Task: estimate the PBEsol result for W [Fd-3m].
Answer: cell volume V (24 atoms) 392.9 Å³ and volume per atom 16.37 Å³

Task: estimate the r²SCAN result for LaRhNiSnSb [P4/nmm].
Answer: unit-cell volume (Z = 2) 206.7 Å³

Q: What does PET-OMAD-S (machine-learned potential) give for Zr4BN3 [Pm-3m]?
A: The volume of the unit cell is 98.55 Å³ and the number of formula units Z is 1.

Q: What does SCAN+rVV10 give for hR24-tungsten triboride?
A: The cell volume V (hexagonal axes) is 217.1 Å³, the number of formula units Z is 6 and the volume per atom is 9.046 Å³.

Q: What does PBE give for MgSnSe2 [P4/mmm]?
A: The volume of the unit cell is 99.04 Å³ and the number of atoms in the cell is 4.

Task: estimate the r²SCAN result for Ti3WN6 [Fdd2].
Answer: unit-cell volume (80 atoms) 881.6 Å³ and volume per atom 11.02 Å³

Q: What does r2SCAN+U give for Fe3TiO6 [C2/m]?
A: The unit cell volume is 218.8 Å³, the number of atoms in the cell is 20 and the volume per atom is 10.94 Å³.

Task: estimate the r²SCAN result for Rb4Mg4Bi3As [I4mm].
Answer: unit cell volume 822.1 Å³, number of atoms in the cell 24 and volume per atom 34.25 Å³